According to r2SCAN, an a-Ga0.6Al0.4O1.5/1L molybdenum ditelluride stack (remark: a learned potential made the glass; this method failed its lab check) has an insulator density of 4.226 g/cm³ and an insulator's optical permittivity of 3.096.

According to r2SCAN, an a-Ga2Ti2O7/gallium nitride stack (remark: a learned potential made the glass) has an insulator density of 3.992 g/cm³ and an insulator's optical permittivity of 3.950.

According to r2SCAN, an a-Hf0.7Nb0.3O2.15/gallium nitride stack (remark: a learned potential made the glass) has an insulator density of 6.939 g/cm³ and an insulator's optical permittivity of 4.020.

According to r2SCAN, an a-Be2Ta2O7/4H-SiC stack (remark: a learned potential made the glass) has an insulator density of 5.757 g/cm³ and an insulator's optical permittivity of 3.471.

At the r2SCAN level, an a-Al2Si2O7/1L tungsten disulfide stack (remark: a learned potential made the glass; this method failed its lab check) shows an insulator density of 2.375 g/cm³ and an insulator's optical permittivity of 2.264.

At the r2SCAN level, an a-P0.9Ca0.1O2.35/gallium nitride stack (remark: a learned potential made the glass) shows an insulator density of 2.059 g/cm³ and an insulator's optical permittivity of 2.060.

At the r2SCAN level, an a-Mg0.7Y0.3O1.15/4H-SiC stack (remark: a learned potential made the glass) shows an insulator density of 3.701 g/cm³ and an insulator's optical permittivity of 3.216.

According to r2SCAN, amorphous La0.8Ta0.2O1.7 on InGaAs2 (remark: a learned potential made the glass; this method failed its lab check) has an insulator density of 6.634 g/cm³ and an insulator's optical permittivity of 4.224.